At the r2SCAN+rVV10 shifted to the HSE06 gap level, C12H6N4O2S (space group P-1, triclinic) shows a calculated absorption onset energy minus bandgap of 0.08 eV, an absorption threshold for vertical transitions at α = 10 μm⁻¹ of 3.41 eV, an absorption coefficient at 589 nm from direct transitions of 0.00 per μm and a photovoltaic efficiency limit of a 0.5 μm film from direct optical transitions of 13.0 %.
At the r2SCAN+U shifted to the HSE06 gap level, CrTiO3 (space group P1) shows a calculated absorption onset energy minus bandgap of 0.05 eV, an absorption threshold for vertical transitions at α = 10 μm⁻¹ of 2.23 eV, an absorption coefficient at 589 nm from direct transitions of 0.00 per μm and a photovoltaic efficiency limit of a 0.5 μm film from direct optical transitions of 19.0 %.
According to r2SCAN+U shifted to the HSE06 gap, Ti2OF5 (space group P3_221, trigonal) has a calculated absorption onset energy minus bandgap of 0.28 eV, an absorption threshold for vertical transitions at α = 10 μm⁻¹ of 1.72 eV, an absorption coefficient at 589 nm from direct transitions of 44 per μm and a photovoltaic efficiency limit of a 0.5 μm film from direct optical transitions of 23.3 %.
At the r2SCAN shifted to the HSE06 gap level, TaVFe2Sb2 (space group Pm) shows a calculated absorption onset energy minus bandgap of 0.35 eV, an absorption threshold for vertical transitions at α = 10 μm⁻¹ of 0.96 eV, an absorption coefficient at 589 nm from direct transitions of 38 per μm and a photovoltaic efficiency limit of a 0.5 μm film from direct optical transitions of 5.3 %.
At the r2SCAN shifted to the HSE06 gap level, Fr2PbO3 (space group Cmcm, orthorhombic) shows a calculated absorption onset energy minus bandgap of 0.14 eV, an absorption threshold for vertical transitions at α = 10 μm⁻¹ of 3.37 eV, an absorption coefficient at 589 nm from direct transitions of 0.00 per μm and a photovoltaic efficiency limit of a 0.5 μm film from direct optical transitions of 8.2 %.
At the r2SCAN+U shifted to the HSE06 gap level, HgNiOsO6 (space group P312) shows a calculated absorption onset energy minus bandgap of 0.37 eV, an absorption threshold for vertical transitions at α = 10 μm⁻¹ of 1.25 eV, an absorption coefficient at 589 nm from direct transitions of 30 per μm and a photovoltaic efficiency limit of a 0.5 μm film from direct optical transitions of 19.6 %.
At the r2SCAN shifted to the HSE06 gap level, Cs3RhF7 (space group P4/mbm) shows a calculated absorption onset energy minus bandgap of 2.70 eV, an absorption threshold for vertical transitions at α = 10 μm⁻¹ of 4.97 eV, an absorption coefficient at 589 nm from direct transitions of 0.00 per μm and a photovoltaic efficiency limit of a 0.5 μm film from direct optical transitions of 4.1 %.
According to r2SCAN shifted to the HSE06 gap, HoErAg2Se4 (space group Cmm2, orthorhombic) (remark: 4f levels left out) has a calculated absorption onset energy minus bandgap of 0.53 eV, an absorption threshold for vertical transitions at α = 10 μm⁻¹ of 3.08 eV, an absorption coefficient at 589 nm from direct transitions of 0.0062 per μm and a photovoltaic efficiency limit of a 0.5 μm film from direct optical transitions of 11.0 %.
According to r2SCAN+rVV10 shifted to the HSE06 gap, K4RhSbCl12 (space group P4/mmm, tetragonal) has a calculated absorption onset energy minus bandgap of 0.29 eV, an absorption coefficient at 589 nm from direct transitions of 6.2 per μm and a photovoltaic efficiency limit of a 0.5 μm film from direct optical transitions of 17.7 %.
According to r2SCAN shifted to the HSE06 gap, TlAg2GaS4 (space group I-4, tetragonal) has a calculated absorption onset energy minus bandgap of 0.08 eV, an absorption threshold for vertical transitions at α = 10 μm⁻¹ of 2.16 eV, an absorption coefficient at 589 nm from direct transitions of 9.4 per μm and a photovoltaic efficiency limit of a 0.5 μm film from direct optical transitions of 31.0 %.
At the r2SCAN+U+rVV10 shifted to the HSE06 gap level, KBa2MnCl8 (space group P-1, triclinic) shows a calculated absorption onset energy minus bandgap of 0.06 eV, an absorption threshold for vertical transitions at α = 10 μm⁻¹ of 2.19 eV, an absorption coefficient at 589 nm from direct transitions of 1.5 per μm and a photovoltaic efficiency limit of a 0.5 μm film from direct optical transitions of 19.4 %.
At the r2SCAN shifted to the HSE06 gap level, Ge3Ir2Te3 (space group R-3, rhombohedral) shows a calculated absorption onset energy minus bandgap of 0.09 eV, an absorption threshold for vertical transitions at α = 10 μm⁻¹ of 2.28 eV, an absorption coefficient at 589 nm from direct transitions of 4.9 per μm and a photovoltaic efficiency limit of a 0.5 μm film from direct optical transitions of 29.5 %.
According to r2SCAN shifted to the HSE06 gap, Na2LiAs (space group P6_3/mmc, hexagonal) has a calculated absorption onset energy minus bandgap of 0.07 eV, an absorption threshold for vertical transitions at α = 10 μm⁻¹ of 2.56 eV, an absorption coefficient at 589 nm from direct transitions of 5.5 per μm and a photovoltaic efficiency limit of a 0.5 μm film from direct optical transitions of 29.6 %.
At the r2SCAN shifted to the HSE06 gap level, Y2AgP2O (space group C2/m) shows a calculated absorption onset energy minus bandgap of 0.09 eV, an absorption threshold for vertical transitions at α = 10 μm⁻¹ of 1.91 eV, an absorption coefficient at 589 nm from direct transitions of 20 per μm and a photovoltaic efficiency limit of a 0.5 μm film from direct optical transitions of 6.9 %.
At the r2SCAN shifted to the HSE06 gap level, NaAgPbF6 (space group P4_2nm, tetragonal) shows a calculated absorption onset energy minus bandgap of 0.26 eV, an absorption threshold for vertical transitions at α = 10 μm⁻¹ of 2.77 eV, an absorption coefficient at 589 nm from direct transitions of 0.00 per μm and a photovoltaic efficiency limit of a 0.5 μm film from direct optical transitions of 14.7 %.
At the r2SCAN+rVV10 shifted to the HSE06 gap level, K2Cd2Te2S (space group C2/m, monoclinic) shows a calculated absorption onset energy minus bandgap of 0.06 eV, an absorption threshold for vertical transitions at α = 10 μm⁻¹ of 2.92 eV, an absorption coefficient at 589 nm from direct transitions of 0.00 per μm and a photovoltaic efficiency limit of a 0.5 μm film from direct optical transitions of 12.2 %.
At the r2SCAN shifted to the HSE06 gap level, NaBa2Cu3S5 (space group C2/m, monoclinic) shows a calculated absorption onset energy minus bandgap of 0.58 eV, an absorption threshold for vertical transitions at α = 10 μm⁻¹ of 3.70 eV, an absorption coefficient at 589 nm from direct transitions of 0.23 per μm and a photovoltaic efficiency limit of a 0.5 μm film from direct optical transitions of 11.2 %.
According to r2SCAN shifted to the HSE06 gap, Cs2NbF6 (space group Cmcm, orthorhombic) has a calculated absorption onset energy minus bandgap of 5.03 eV, an absorption threshold for vertical transitions at α = 10 μm⁻¹ of 8.15 eV, an absorption coefficient at 589 nm from direct transitions of 0.00 per μm and a photovoltaic efficiency limit of a 0.5 μm film from direct optical transitions of 0.7 %.
According to r2SCAN shifted to the HSE06 gap, Sr3Cu2Cd2P4 (space group P-3m1) has a calculated absorption onset energy minus bandgap of 0.85 eV, an absorption threshold for vertical transitions at α = 10 μm⁻¹ of 2.39 eV, an absorption coefficient at 589 nm from direct transitions of 3.6 per μm and a photovoltaic efficiency limit of a 0.5 μm film from direct optical transitions of 17.2 %.
At the r2SCAN+rVV10 shifted to the HSE06 gap level, Sr3US7 (space group Imm2, orthorhombic) shows a calculated absorption onset energy minus bandgap of 0.45 eV, an absorption threshold for vertical transitions at α = 10 μm⁻¹ of 4.20 eV, an absorption coefficient at 589 nm from direct transitions of 0.00 per μm and a photovoltaic efficiency limit of a 0.5 μm film from direct optical transitions of 8.2 %.
According to r2SCAN+rVV10 shifted to the HSE06 gap, K3InPu2S6 (space group C2/m) has a calculated absorption onset energy minus bandgap of 0.01 eV, an absorption threshold for vertical transitions at α = 10 μm⁻¹ of 2.48 eV, an absorption coefficient at 589 nm from direct transitions of 0.00 per μm and a photovoltaic efficiency limit of a 0.5 μm film from direct optical transitions of 16.8 %.
According to r2SCAN+rVV10 shifted to the HSE06 gap, LaScTe3 (space group Pnma, orthorhombic) has a calculated absorption onset energy minus bandgap of 0.18 eV, an absorption threshold for vertical transitions at α = 10 μm⁻¹ of 2.02 eV, an absorption coefficient at 589 nm from direct transitions of 13 per μm and a photovoltaic efficiency limit of a 0.5 μm film from direct optical transitions of 27.7 %.
According to r2SCAN+U shifted to the HSE06 gap, NiV3O8 (space group C2, monoclinic) has a calculated absorption onset energy minus bandgap of 0.07 eV, an absorption threshold for vertical transitions at α = 10 μm⁻¹ of 2.63 eV, an absorption coefficient at 589 nm from direct transitions of 0.00 per μm and a photovoltaic efficiency limit of a 0.5 μm film from direct optical transitions of 12.3 %.
According to r2SCAN+rVV10 shifted to the HSE06 gap, BiSeCl (space group Pnma) has a calculated absorption onset energy minus bandgap of 0.05 eV, an absorption threshold for vertical transitions at α = 10 μm⁻¹ of 3.13 eV, an absorption coefficient at 589 nm from direct transitions of 0.00 per μm and a photovoltaic efficiency limit of a 0.5 μm film from direct optical transitions of 10.5 %.